DFT results

Formula  Space group  Method  Y 4d PDOS at E_F (states/eV/Y atom)  Ir 5d PDOS at E_F (states/eV/Ir atom)  Ga 4s PDOS at E_F (states/eV/Ga atom)  Ga 4p PDOS at E_F (states/eV/Ga atom)
tetragonal Y3Ir2Ga  P4/mmm, #123  r2SCAN meta-GGA  0.26  0.54  0.043  0.30